Within r2SCAN+rVV10, CoZr4N5 in I4/m, #87 ((001)-layered antiferromagnetic order) (remark: doubtful: it includes the strain energy of another functional's geometry) is found to have an energy difference ΔE relative to the calculation started from ferromagnetic (FM) order of 33.92 meV per Co atom.